Calculated properties

Within r2SCAN with HSE06 band edges, Hf$_\text{i}$ in orthorhombic-I hafnia (remark: further charges may be stable) is found to have a transition level (5+/4+) above E$_{v}$ of 0.39 eV, a transition level (5+/4+) below E$_{c}$ of 5.58 eV, a transition level (4+/3+) above E$_{v}$ of 3.63 eV, a transition level (4+/3+) below E$_{c}$ of 2.33 eV, a transition level (3+/+) above E$_{v}$ of 4.04 eV and a transition level (3+/+) below E$_{c}$ of 1.93 eV. H$_\text{i}$–V$_\text{B}$ in cubic boron nitride was studied in HSE06, where its donor level (+/0) above E$_{v}$ equals 0.35 eV, its donor level (+/0) below E$_{c}$ equals 5.44 eV, its acceptor level (0/−) above E$_{v}$ equals 1.91 eV, its acceptor level (0/−) below E$_{c}$ equals 3.88 eV, its double acceptor level (−/2−) above E$_{v}$ equals 2.56 eV and its double acceptor level (−/2−) below E$_{c}$ equals 3.24 eV. V$_\text{F}$ in BaMgF$_{4}$ (barium magnesium fluoride) [Cmc2$_{1}$, No. 36] (Wyckoff position 4a (0, 0.48, 0.35)) was studied in DD-RSH-CAM, where its donor level (+/0) above E$_{v}$ equals 10.53 eV, its donor level (+/0) below E$_{c}$ equals 2.70 eV, its acceptor level (0/−) above E$_{v}$ equals 10.74 eV and its acceptor level (0/−) below E$_{c}$ equals 2.48 eV. Sn$_\text{i}$ in ordered chalcopyrite zinc tin phosphide was studied in HSE06, where its transition level (4+/3+) above E$_{v}$ equals 0.39 eV and its transition level (4+/3+) below E$_{c}$ equals 1.28 eV. N$_\text{O}$ in Ca$_{11}$Al$_{14}$O$_{32}$ [C2, No. 5] (direct coordinates 0.15 0.55 0.44, Wyckoff symbol 4c) was studied in HSE06, where its donor level (+/0) above E$_{v}$ equals 0.67 eV, its donor level (+/0) below E$_{c}$ equals 4.22 eV, its acceptor level (0/−) above E$_{v}$ equals 2.47 eV and its acceptor level (0/−) below E$_{c}$ equals 2.43 eV. Interstitial Li in hexagonal-diamond Ge [P63/mmc] was studied in HSE06, where its donor level (+/0) above E$_{v}$ equals 0.39 eV and its donor level (+/0) below E$_{c}$ equals 0.00 eV. Measurements on Ge (Fd-3m) find a defect level below the conduction band of 0.0093 eV (for Li, donor, interstitial) and a defect level below the conduction band of 0.0093 eV (for Li, donor, interstitial, dilute limit). Within HSE06, La$_\text{Ca}$ in Ca$_{2}$SiB$_{2}$O$_{7}$ [P$\bar{4}$2$_{1}$m, No. 113] is found to have a transition level (+/−) above E$_{v}$ of 6.15 eV, a transition level (+/−) below E$_{c}$ of 1.58 eV, a transition level (−/3−) above E$_{v}$ of 6.86 eV and a transition level (−/3−) below E$_{c}$ of 0.86 eV. Within r2SCAN with HSE06 band edges, C on O's site in BaTa2O6 [P-31m] (remark: further charges may be stable) is found to have a transition level (4+/2+) above E$_{v}$ of 1.95 eV, a transition level (4+/2+) below E$_{c}$ of 3.98 eV, a double donor level (2+/+) above E$_{v}$ of 2.43 eV, a double donor level (2+/+) below E$_{c}$ of 3.50 eV, a transition level (+/−) above E$_{v}$ of 3.11 eV and a transition level (+/−) below E$_{c}$ of 2.82 eV. Within r2SCAN+rVV10 with HSE06 band edges, Mg$_\text{Cu}$ in Cu$_{2}$HgGeTe$_{2}$Se$_{2}$ [C2, No. 5] (remark: further charges may be stable) is found to have a donor level (+/0) above E$_{v}$ of 0.42 eV and a donor level (+/0) below E$_{c}$ of 0.00 eV. Within r2SCAN with HSE06 band edges, the H interstitial in barium tantalum fluoride (BaTaF7) [Pa-3] is found to have a transition level (+/−) above E$_{v}$ of 6.14 eV and a transition level (+/−) below E$_{c}$ of 1.93 eV. Si$_\text{Al}$ in Al$_{8}$SbAs$_{7}$ [F$\bar{4}$3m, No. 216] (on the 16e position, fractional coordinates 0.13, 0.13, 0.13) was studied in HSE06, where its donor level (+/0) above E$_{v}$ equals 1.66 eV and its donor level (+/0) below E$_{c}$ equals 0.04 eV. P$_\text{S}$ in alpha-lanthanum sesquisulfide (direct coordinates 0.15 0.25 0.78, Wyckoff symbol 4c) was studied in r2SCAN+rVV10 with HSE06 band edges (remark: further charges may be stable), where its transition level (3+/+) above E$_{v}$ equals 0.48 eV, its transition level (3+/+) below E$_{c}$ equals 1.25 eV, its transition level (+/−) above E$_{v}$ equals 1.29 eV and its transition level (+/−) below E$_{c}$ equals 0.44 eV. Within HSE06, Zr$_\text{Dy}$ in Dy$_{2}$ZnS$_{4}$ [Pnma, No. 62] (Wyckoff position 4a (0, 0, 0)) (remark: 4f levels left out) is found to have a donor level (+/0) above E$_{v}$ of 2.39 eV, a donor level (+/0) below E$_{c}$ of 0.93 eV, an acceptor level (0/−) above E$_{v}$ of 3.21 eV and an acceptor level (0/−) below E$_{c}$ of 0.11 eV. F$_\text{O}$ in In(SeO$_{3}$)(OH) [P$\bar{1}$, No. 2] (Wyck. 2i, x/a = 0.35, y/b = 0.88, z/c = 0.31) was studied in HSE06 (remark: further charges may be stable), where its donor level (+/0) above E$_{v}$ equals 3.48 eV, its donor level (+/0) below E$_{c}$ equals 1.69 eV, its acceptor level (0/−) above E$_{v}$ equals 3.49 eV and its acceptor level (0/−) below E$_{c}$ equals 1.68 eV. Within r2SCAN with HSE06 band edges, O$_\text{i}$ in chernovite (yttrium arsenate) is found to have a double acceptor level (−/2−) above E$_{v}$ of 3.35 eV and a double acceptor level (−/2−) below E$_{c}$ of 2.76 eV. Within r2SCAN with HSE06 band edges, Ba vacancy in BaSr3F8 [Pm-3m] (remark: further charges may be stable) is found to have a double acceptor level (−/2−) above E$_{v}$ of 3.24 eV and a double acceptor level (−/2−) below E$_{c}$ of 5.39 eV.